Simulation summary

C₆Ta₂TiV₃ [P4mm, #99] by SevenNet-0 (machine-learned potential) → unit-cell volume 120.2 Å³, number of atoms in the cell 12
KNiP₃ [I4̄m2, #119] by PBEsol → unit-cell volume 192.2 Å³, number of formula units Z 2, volume per atom 19.22 Å³